Calculations on orthorhombic BiIn₃Te₄ (space group No. 71) with r2SCAN+rVV10 yield an average Bi Bader charge of 0.61 e, an average In Bader charge of 0.65 e and an average Te Bader charge of -0.64 e. Calculations on monoclinic Mg₂ScNbN₄ (space group No. 10) with r2SCAN meta-GGA yield an elastic constant C44 of 153 GPa, an elastic constant C55 of 121 GPa, an elastic constant C66 of 141 GPa, an elastic constant C15 of 24.9 GPa, an elastic constant C25 of -26.5 GPa and an elastic constant C35 of -31.1 GPa. Calculations on Ag5In (space group Amm2) with r2SCAN meta-GGA yield an Ag 4d PDOS at EF (states/eV/Ag atom) of 0.036, an In 5s PDOS at EF (states/eV/In atom) of 0.096 and an In 5p PDOS at EF (states/eV/In atom) of 0.38. Calculations on Ba4PtP (space group P2/m) with rMGGAC yield a density of states within about 0.2 eV of the Fermi energy of 0.607 states/eV per atom. Calculations on a (10-10)-oriented surface of hexagonal YPtP (space group No. 187) (outermost layer P, subsurface Pt) with r2SCAN meta-GGA yield a work function of 5.65 eV. Calculations on RbNa2PtF8 (space group P2/m) with HSE06 hybrid DFT yield a calculated VBM–CBM gap of 2.49 eV. Calculations on monoclinic Mg₃VN₂Se₂ (space group No. 4) with r2SCAN+rVV10 yield a ΔEf of -1.22 eV per atom. With r2SCAN+rVV10, we obtain for monoclinic Rb₂UO₂I₄ (space group No. 12) a 4p-projected electron count per Rb site in the occupied bands of 6.0, an occupied Rb 4p band center relative to the valence band maximum of -9.92 eV, a 6d-projected electron count per U site in the occupied bands of 2.2, an occupied U 6d band center relative to the valence band maximum of -3.68 eV, a 5f-projected electron count per U site in the occupied bands of 2.8 and an occupied U 5f band center relative to the valence band maximum of -2.46 eV. With r2SCAN+rVV10, we obtain for Re(0001) on ZrO2(−111) (baddeleyite structure) (remark: this method failed a lab check: a work of adhesion's change between two substrates) an ideal work of separation (W_sep) of 1.66 J m-2, a work of adhesion Wad (at most 2γ_metal) of 1.66 J m-2 and a wetting angle of 119 degrees. Calculations on Sb_Se (3-fold site) in monoclinic Bi₂Se₃O₁₀ (space group No. 15) (1/6 substitution) with TASK yield a total spin moment per cell of 0.998 μ_B and a maximum site-projected spin moment of 0.343 μ_B. With r2SCAN meta-GGA, we obtain for orthorhombic ordered Ba₀.₅Ca₀.₅RhIn₂ (space group No. 38) a 450 nm reflectance of 46 %, a 550 nm reflectance of 48 %, a 633 nm reflectance of 52 % and a 650 nm reflectance of 54 %. With r2SCAN+U+rVV10, we obtain for Cs2GaVBr6 (space group Fm-3m) a net magnetization of 0.00 μB/atom. Calculations on orthorhombic CaCuScSeS₂ (space group No. 63) with r2SCAN meta-GGA yield an avg. Bader vol. (Ca) of 13.8 Å3, an avg. Bader vol. (Cu) of 12.8 Å3, an avg. Bader vol. (Sc) of 10.4 Å3, an avg. Bader vol. (Se) of 28.5 Å3 and an avg. Bader vol. (S) of 27.8 Å3. With MACE-MPA-0 (machine-learned potential), we obtain for orthorhombic Mg₄BeSe₂Te₃ (space group No. 44) an isotropic shear modulus μ (Hill approximation) of 18.21 GPa, a polycrystalline Young's modulus (Hill) of 48.56 GPa, a Poisson's ratio νH in the Hill approximation of 0.334, a longitudinal sound velocity vl (polycrystalline) of 4.425 km/s, an aggregate shear-wave velocity VS of 2.212 km/s and a θD from elastic constants of 240.8 K. With r2SCAN meta-GGA, we obtain for tetragonal ordered Hf₂.₅Ti₀.₅Zn₂ (space group No. 123) a 5d-projected electron count per Hf site in the occupied bands of 3.5, a barycentre of the filled part of the Hf 5d band referenced to the Fermi energy of -1.78 eV, a 3d-projected electron count per Ti site in the occupied bands of 2.9, a barycentre of the filled part of the Ti 3d band referenced to the Fermi energy of -1.04 eV, a 3d-projected electron count per Zn site in the occupied bands of 9.9 and a barycentre of the filled part of the Zn 3d band referenced to the Fermi energy of -7.33 eV. Calculations on TiGe2O6 (space group P-31m) with DFT-LDA yield a stiffness matrix element C33 of 334.0 GPa, a stiffness matrix element C44 of 179.8 GPa, a Poisson's ratio νH in the Hill approximation of 0.259, a longitudinal sound velocity vl (polycrystalline) of 8.837 km/s, an aggregate shear-wave velocity VS of 5.043 km/s and a θD from elastic constants of 787.6 K. Calculations on hexagonal Y₃CoAl₃Sn₂ (space group No. 189) with HSE12s yield a min. optical phonon freq. at Γ (imag. as negative) of 111.3 cm^-1. Calculations on an isolated sheet of rhombohedral TeSe₂ (space group No. 166) (layer count 2) with HSE06+D3 yield an energy of cleavage of 0.23 J m-2. Calculations on cubic K₃SbSe₃ (space group No. 198) with r2SCAN+rVV10 shifted to the HSE06 gap yield a lowest photon energy with direct absorption coefficient α_dir ≥ 10 μm⁻¹ of 3.16 eV, a direct absorption coefficient at 589 nm of 0.00 per μm and a maximum theoretical PV efficiency for a 0.5-micrometer-thick absorber (direct absorption only) of 3.1 %. With r2SCAN+rVV10, we obtain for tetragonal Sr₂Y₄Sb₃N₂ (space group No. 139) an imaginary part of the dielectric constant due to interband transitions at 3 eV of 9.2 and an imaginary part of the dielectric constant due to interband transitions at 5 eV of 8.3. With r2SCAN meta-GGA, we obtain for V7Ga3 (space group C2/m) a V 3d PDOS at EF (states/eV/V atom) of 0.67, a Ga 4s PDOS at EF (states/eV/Ga atom) of 0.013 and a Ga 4p PDOS at EF (states/eV/Ga atom) of 0.15. Calculations on monoclinic AgAuSe (space group No. 4) with r2SCAN+rVV10 yield an imaginary part of the dielectric constant due to interband transitions at 3 eV of 12 and an imaginary part of the dielectric constant due to interband transitions at 5 eV of 7.5. With r2SCAN shifted to the HSE06 gap, we obtain for Sr2CuRuO6 (space group Cm) a calculated offset of the absorption onset above the band gap of 0.07 eV, a lowest photon energy with direct absorption coefficient α_dir ≥ 10 μm⁻¹ of 1.47 eV, a direct absorption coefficient at 589 nm of 27 per μm and a maximum theoretical PV efficiency for a 0.5-micrometer-thick absorber (direct absorption only) of 31.0 %. With r2SCAN+rVV10, we obtain for triclinic C₅H₁₀BrN₃O (space group No. 2) an electric field gradient Vzz at O of -14.6 ×10²¹ V/m², an O quadrupolar asymmetry parameter ηQ of 0.80, an absolute value of the nuclear quadrupole coupling constant of oxygen of 9.02 MHz, a highest ν_NQR(O) of 2.47 MHz, an electric field gradient Vzz at Br of 2.80 ×10²¹ V/m² and a Br quadrupolar asymmetry parameter ηQ of 0.82.